## BaCu2Te2 (Pnma), at 300 K
r2SCAN+rVV10 results
κ<sub>ph</sub> ∥ a: 0.36 W/mK
phonon thermal conductivity along b: 0.63 W/mK
κ<sub>L</sub>,c: 0.49 W/mK
observed: thermal conductivity 2.3 W/(m K) (300 K, as-prepared, degenerate semiconductor, probably Cu-deficient)

## PtP2S6 (C2), at 300 K
r2SCAN+rVV10 results
lattice component of thermal conductivity (κ<sub>l</sub>): 11 W/mK
phonon thermal conductivity of the isotopically pure crystal: 11 W/mK
lattice thermal conductivity κ<sub>L</sub> for 100 nm grains: 4.9 W/mK
lattice contribution to the thermal diffusivity: 6.8 mm²/s
isochoric volumetric heat capacity: 1.67 MJ/(m³ K)
heat-capacity-weighted anharmonic linewidth-to-frequency ratio in percent: 0.62